PbSnTe₂ in R3̄m | phonons at Γ and the response to a field (r2SCAN+rVV10) | effective polar-optical-phonon (POP) energy: 15 meV